Computed values

Calculations on Ba3BiMnF5 in R-3m with r2SCAN+U yield a magnetic moment per formula unit of 0.00 μB.
Calculations on ScTi4N5 in Immm with r²SCAN yield a net magnetic moment of 0.00 μB/formula unit.
Calculations on Ba1 Cr2 O4 in P21/m with r2SCAN+rVV10 yield a net magnetic moment of 0.00 μB/formula unit.
With HISS, we obtain for La2CrAlO6 in P4/mmm (remark: not the ground state) a magnetic moment of 3.0 μB/formula unit.